Simulation summary

Q: What does r²SCAN+U give for K2NiF4-type Sr₂MnO₄?
A: The lattice vibrational entropy at 50 K is 7.0 J/(mol K), the lattice vibrational entropy at 100 K is 32.9 J/(mol K), the lattice vibrational entropy at 200 K is 93.8 J/(mol K), the lattice vibrational entropy at 298 K is 145.6 J/(mol K), the lattice vibrational entropy at 600 K is 254.1 J/(mol K) and the lattice vibrational entropy at 1000 K is 340.2 J/(mol K).

Q: What does r2SCAN meta-GGA give for cubic Er₄Ir₇Ge₆ (Im-3m)?
A: The lattice vibrational entropy at 50 K is 65 J/(mol K), the lattice vibrational entropy at 100 K is 214 J/(mol K), the lattice vibrational entropy at 200 K is 452 J/(mol K), the lattice vibrational entropy at 298 K is 609 J/(mol K), the lattice vibrational entropy at 600 K is 898 J/(mol K) and the lattice vibrational entropy at 1000 K is 1112 J/(mol K).